Simulation summary

formula, space group, functional, result
KInBiH, P3m1, PET-OMat-S (machine-learned potential), shear modulus (Hill average) 14.75 GPa; Young's modulus (Hill average) 35.55 GPa; elastic constant C11 53.39 GPa; elastic constant C12 15.41 GPa; elastic constant C13 3.78 GPa; elastic constant C33 35.17 GPa
AgMnCdAlO4, I-4, PET-OMat-S (machine-learned potential), shear modulus (Hill average) 25.29 GPa; Young's modulus (Hill average) 70.17 GPa; highest zone-centre vibration of the computed cell 677.5 cm⁻¹; energy of mixing from AgCd2AlO4 and AgMn2AlO4 in the I-42m structure -6.601 meV/atom; Poisson's ratio (Hill average) 0.387
TiPdSi, Pnma, DFT-PBEsol, shear modulus (Hill average) 95.23 GPa; Young's modulus (Hill average) 243.3 GPa; Poisson's ratio (Hill average) 0.278; longitudinal speed of sound in a polycrystal 6.655 km/s; transverse speed of sound in a polycrystal 3.692 km/s; elastic Debye temperature 502.7 K
W4C3, Cmmm, PET-MAD-S 1.6 (machine-learned potential), shear modulus (Hill average) 180.8 GPa; Young's modulus (Hill average) 463.5 GPa; Poisson's ratio (Hill average) 0.282; longitudinal speed of sound in a polycrystal 6.014 km/s; transverse speed of sound in a polycrystal 3.314 km/s; elastic Debye temperature 492.7 K
ZrTe2, P21/m, PET-OMAD-S (machine-learned potential), shear modulus (Hill average) 26.87 GPa; Young's modulus (Hill average) 69.72 GPa; Poisson's ratio (Hill average) 0.297; longitudinal speed of sound in a polycrystal 3.661 km/s; transverse speed of sound in a polycrystal 1.966 km/s; elastic Debye temperature 216.3 K
Li2GeO3, Cc, MACE-MPA-0+D3(BJ) (machine-learned potential), shear modulus (Hill average) 38.81 GPa; Young's modulus (Hill average) 99.95 GPa; Poisson's ratio (Hill average) 0.288; longitudinal speed of sound in a polycrystal 6.122 km/s; transverse speed of sound in a polycrystal 3.342 km/s; elastic Debye temperature 503.4 K
Ga3BNAs3, Cm, PET-MAD-S 1.6 (machine-learned potential), shear modulus (Hill average) 50.78 GPa; Young's modulus (Hill average) 126.8 GPa; Poisson's ratio (Hill average) 0.248; longitudinal speed of sound in a polycrystal 5.287 km/s; transverse speed of sound in a polycrystal 3.059 km/s; elastic Debye temperature 389.0 K
hR24-WB3, -, PET-OMat-S (machine-learned potential), shear modulus (Hill average) 226.9 GPa; Young's modulus (Hill average) 543.0 GPa; elastic constant C11 626.8 GPa; elastic constant C12 116.8 GPa; elastic constant C13 185.4 GPa; elastic constant C33 465.2 GPa
Zn2SeO, P-4m2, DFT-PBEsol, shear modulus (Hill average) 31.01 GPa; Young's modulus (Hill average) 83.84 GPa; elastic constant C11 159.3 GPa; elastic constant C12 69.83 GPa; elastic constant C13 79.23 GPa
MgPbSSe, P-6m2, PET-OMat-S (machine-learned potential), shear modulus (Hill average) 21.82 GPa; Young's modulus (Hill average) 57.79 GPa; elastic constant C11 78.52 GPa; elastic constant C12 40.89 GPa; elastic constant C13 33.90 GPa; elastic constant C33 125.0 GPa
Cs2SrPb2Se4, C2/m, SevenNet-l3i5 (machine-learned potential), shear modulus (Hill average) 6.35 GPa; Young's modulus (Hill average) 16.85 GPa; Poisson's ratio (Hill average) 0.327; longitudinal speed of sound in a polycrystal 2.193 km/s; transverse speed of sound in a polycrystal 1.112 km/s; elastic Debye temperature 109.5 K
ZrPd6Sb, P4/mmm, PET-OMAD-S (machine-learned potential), shear modulus (Hill average) 66.31 GPa; Young's modulus (Hill average) 174.8 GPa; elastic constant C11 262.6 GPa; elastic constant C12 94.91 GPa; elastic constant C13 122.5 GPa; elastic constant C33 239.2 GPa